Calculated properties

According to G₀W₀@r²SCAN, F7 V2 (Imma) (start: r²SCAN) has a CBM spin splitting (G0W0, r²SCAN starting point) of 0.22 eV and an energy separation between the spin-up and spin-down valence band maxima in single-shot GW starting from r2SCAN of 0.92 eV.